Calculated properties

FNSi [Pmn2$_{1}$, No. 31], T/K = 300 / r²SCAN+rVV10 / median MFP of heat-carrying phonons: 22 nm / median group velocity of heat-carrying phonons: 5.3 km s⁻¹ / median lifetime of heat-carrying phonons: 4.5 ps
Au$_{2}$Se [P4/nmm, No. 129], T/K = 300 / r²SCAN+rVV10 / median MFP of heat-carrying phonons: 8.3 nm / median group velocity of heat-carrying phonons: 1.2 km s⁻¹ / median lifetime of heat-carrying phonons: 7.2 ps
Pt2Mo-type Ni$_{2}$V, T/K = 600 / r2SCAN / median MFP of heat-carrying phonons: 8.8 nm / median group velocity of heat-carrying phonons: 2.8 km s⁻¹ / median lifetime of heat-carrying phonons: 3.2 ps
Bi$_{2}$CdO$_{6}$Pb [R3, No. 146], T/K = 300 / r2SCAN / median MFP of heat-carrying phonons: 27 nm / median group velocity of heat-carrying phonons: 1.8 km s⁻¹ / median lifetime of heat-carrying phonons: 13 ps
BiInNi$_{2}$O$_{6}$ [R3, No. 146], T/K = 600 / r²SCAN+U / median MFP of heat-carrying phonons: 47 nm / median group velocity of heat-carrying phonons: 2.9 km s⁻¹ / median lifetime of heat-carrying phonons: 13 ps
CuSScSe$_{2}$Sr [Cmcm, No. 63], T/K = 600 / r2SCAN / median MFP of heat-carrying phonons: 9.8 nm / median group velocity of heat-carrying phonons: 2.3 km s⁻¹ / median lifetime of heat-carrying phonons: 4.0 ps
AsBeGeP [Cc, No. 9], T/K = 300 / r2SCAN / median MFP of heat-carrying phonons: 410 nm / median group velocity of heat-carrying phonons: 3.3 km s⁻¹ / median lifetime of heat-carrying phonons: 110 ps
Ba$_{2}$N$_{3}$V [Cmce, No. 64], T/K = 300 / r2SCAN / median MFP of heat-carrying phonons: 9.7 nm / median group velocity of heat-carrying phonons: 2.4 km s⁻¹ / median lifetime of heat-carrying phonons: 5.1 ps
B$_{3}$Ba$_{2}$O$_{9}$ScZn [P$\bar{1}$, No. 2], T/K = 300 / r2SCAN / median MFP of heat-carrying phonons: 51 nm / median group velocity of heat-carrying phonons: 2.7 km s⁻¹ / median lifetime of heat-carrying phonons: 13 ps
PbFCl-type praseodymium oxychloride [P4/nmm, No. 129], T/K = 600 / r2SCAN / median MFP of heat-carrying phonons: 4.5 nm / median group velocity of heat-carrying phonons: 2.6 km s⁻¹ / median lifetime of heat-carrying phonons: 2.1 ps
La2O3 [R-3c], at 600 K / r2SCAN / median MFP of heat-carrying phonons: 22 nm / median group velocity of heat-carrying phonons: 2.4 km s⁻¹ / median lifetime of heat-carrying phonons: 6.6 ps
AgO$_{4}$PdRh [Imma, No. 74], T/K = 600 / r2SCAN / median MFP of heat-carrying phonons: 5.2 nm / median group velocity of heat-carrying phonons: 2.2 km s⁻¹ / median lifetime of heat-carrying phonons: 2.2 ps
germanium selenide (GeSe) [R$\bar{3}$m, No. 166], T/K = 600 / r²SCAN+rVV10 / median MFP of heat-carrying phonons: 14 nm / median group velocity of heat-carrying phonons: 2.0 km s⁻¹ / median lifetime of heat-carrying phonons: 5.9 ps
AlO$_{6}$TeY [P$\bar{3}$1c, No. 163], T/K = 600 / r2SCAN / median MFP of heat-carrying phonons: 20 nm / median group velocity of heat-carrying phonons: 3.5 km s⁻¹ / median lifetime of heat-carrying phonons: 5.1 ps
Ba$_{6}$O$_{18}$Sc$_{2}$W$_{3}$ [R$\bar{3}$m, No. 166], T/K = 600 / r2SCAN / median MFP of heat-carrying phonons: 13 nm / median group velocity of heat-carrying phonons: 2.6 km s⁻¹ / median lifetime of heat-carrying phonons: 4.8 ps
BiIn$_{2}$Te$_{4}$ [P4/nnc, No. 126], T/K = 300 / r²SCAN+rVV10 / median MFP of heat-carrying phonons: 50 nm / median group velocity of heat-carrying phonons: 1.3 km s⁻¹ / median lifetime of heat-carrying phonons: 43 ps
α-NiMoO4 [C2/m], at 600 K / r²SCAN+U / median MFP of heat-carrying phonons: 17 nm / median group velocity of heat-carrying phonons: 3.1 km s⁻¹ / median lifetime of heat-carrying phonons: 4.5 ps
SrCa2Te3 [Immm], at 600 K / r²SCAN+rVV10 / median MFP of heat-carrying phonons: 19 nm / median group velocity of heat-carrying phonons: 1.9 km s⁻¹ / median lifetime of heat-carrying phonons: 9.1 ps
PtSe$_{4}$Sn [C2/m, No. 12], T/K = 300 / r²SCAN+rVV10 / median MFP of heat-carrying phonons: 87 nm / median group velocity of heat-carrying phonons: 2.4 km s⁻¹ / median lifetime of heat-carrying phonons: 33 ps
BeHg$_{2}$Te$_{3}$ [Cmc2$_{1}$, No. 36], T/K = 300 / r²SCAN+rVV10 / median MFP of heat-carrying phonons: 59 nm / median group velocity of heat-carrying phonons: 1.4 km s⁻¹ / median lifetime of heat-carrying phonons: 44 ps
Na2Zn2Si2O7 [Ama2], at 300 K / r2SCAN / median MFP of heat-carrying phonons: 25 nm / median group velocity of heat-carrying phonons: 3.0 km s⁻¹ / median lifetime of heat-carrying phonons: 7.8 ps
delta′-NbN [P63/mmc], at 600 K / r2SCAN / median MFP of heat-carrying phonons: 91 nm / median group velocity of heat-carrying phonons: 4.2 km s⁻¹ / median lifetime of heat-carrying phonons: 19 ps
FeRhF6 [R-3], at 300 K / r²SCAN+U / median MFP of heat-carrying phonons: 35 nm / median group velocity of heat-carrying phonons: 3.5 km s⁻¹ / median lifetime of heat-carrying phonons: 9.6 ps
Ag$_{2}$FeO$_{4}$Sc [P$\bar{3}$m1, No. 164], T/K = 300 / r²SCAN+U / median MFP of heat-carrying phonons: 48 nm / median group velocity of heat-carrying phonons: 3.8 km s⁻¹ / median lifetime of heat-carrying phonons: 13 ps
gamma0-lithium magnesium orthosilicate, T/K = 300 / r2SCAN / median MFP of heat-carrying phonons: 53 nm / median group velocity of heat-carrying phonons: 4.2 km s⁻¹ / median lifetime of heat-carrying phonons: 13 ps
GeO$_{6}$SbSc [P4$_{2}$nm, No. 102], T/K = 600 / r2SCAN / median MFP of heat-carrying phonons: 27 nm / median group velocity of heat-carrying phonons: 4.0 km s⁻¹ / median lifetime of heat-carrying phonons: 5.7 ps
BeCd$_{3}$S$_{4}$ [P$\bar{4}$3m, No. 215], T/K = 600 / r2SCAN / median MFP of heat-carrying phonons: 50 nm / median group velocity of heat-carrying phonons: 2.1 km s⁻¹ / median lifetime of heat-carrying phonons: 16 ps
AlCe$_{3}$FeS$_{7}$ [P6$_{3}$, No. 173], T/K = 300 / r2SCAN / median MFP of heat-carrying phonons: 9.5 nm / median group velocity of heat-carrying phonons: 2.2 km s⁻¹ / median lifetime of heat-carrying phonons: 4.0 ps
ordered TlTe$_{0.5}$S$_{1.5}$ [Pnma, No. 62], T/K = 300 / r²SCAN+rVV10 / median MFP of heat-carrying phonons: 14 nm / median group velocity of heat-carrying phonons: 1.2 km s⁻¹ / median lifetime of heat-carrying phonons: 11 ps
Cu$_{3}$Ge$_{4}$Na$_{2}$O$_{12}$ [P$\bar{1}$, No. 2], T/K = 300 / r2SCAN / median MFP of heat-carrying phonons: 18 nm / median group velocity of heat-carrying phonons: 2.5 km s⁻¹ / median lifetime of heat-carrying phonons: 7.0 ps
ZrWO4 [I41/amd], at 300 K / r²SCAN+U / median MFP of heat-carrying phonons: 30 nm / median group velocity of heat-carrying phonons: 4.2 km s⁻¹ / median lifetime of heat-carrying phonons: 8.1 ps
Cu3Au-type Ir$_{3}$Ta, T/K = 300 / r2SCAN / median MFP of heat-carrying phonons: 61 nm / median group velocity of heat-carrying phonons: 1.9 km s⁻¹ / median lifetime of heat-carrying phonons: 35 ps